Q: What does r2SCAN meta-GGA give for intermetallic Ce2Ru2Tl (Cmmm, No. 65)?
A: The conventional cell volume (Z = 2) is 224.3 Å³ and the volume per atom is 22.43 Å³.

Task: estimate the DFT (PBEsol) result for intermetallic TaCo3 (Fmmm, No. 69) (remark: doubtful: it relaxed to a cell whose proportions differ from the given one's by over 8%).
Answer: cell volume V (Z = 4) 188.3 Å³

Q: What does r2SCAN meta-GGA give for intermetallic Pd3Pt3Al8 (P2/m, No. 10)?
A: The unit cell volume (Z = 1) is 228.3 Å³.

Q: What does r2SCAN+U give for Ba4 Mn4 Mo1 O28 P7 (P1, No. 1)?
A: The unit cell volume is 594.9 Å³ and the number of formula units Z is 1.

Q: What does HSE06 hybrid DFT give for the hafnium zirconium platinum germanide HfZr2Pt4Ge4 (Immm, No. 71)?
A: The conventional cell volume is 374.8 Å³, the number of formula units Z is 2 and the volume per atom is 17.04 Å³.

Q: What does DFT (PBE) give for Ga4 In4 S1 Se6 Te1 (Amm2, No. 38)?
A: The volume of the conventional unit cell (32 atoms) is 864.8 Å³.

Q: What does r2SCAN+rVV10 give for Bi2 S1 Te2 (Pnma, No. 62)?
A: The volume of the unit cell (Z = 4) is 623.4 Å³.

Q: What does SG4 give for intermetallic TiW4 (I4/m, No. 87)?
A: The unit cell volume (10 atoms) is 156.3 Å³.

Task: estimate the r2SCAN+rVV10 result for UHBr2 (P63/mmc).
Answer: unit cell volume 191.6 Å³ and number of atoms in the cell 8

Task: estimate the PET-OMat-S (machine-learned potential) result for the magnesium scandium manganese sulfide Mg2Sc2MnS6 (C2/m, No. 12).
Answer: unit cell volume (22 atoms) 430.2 Å³ and volume per atom 19.55 Å³

Q: What does HSE06 hybrid DFT give for Cu2 S1 Sc2 Te3 (C2, No. 5)?
A: The volume of the conventional unit cell is 376.0 Å³ and the number of formula units Z is 2.

Q: What does r2SCAN meta-GGA give for the indium gallium oxide InGaO3 (R-3c, No. 167)?
A: The unit cell volume (hexagonal axes, Z = 6) is 321.7 Å³.